Computed values

optB86b-vdW gives Bi2Ge3Se6 in R-3m a net magnetic moment μ of 0.00 μ_B/atom. HSE06 gives lithium iron(III) oxide in Cmc21 a net magnetic moment μ of 1.25 μ_B/atom.